Within r2SCAN, HfCr6Ge6 (Amm2) is found to have a bulk modulus of 90 GPa.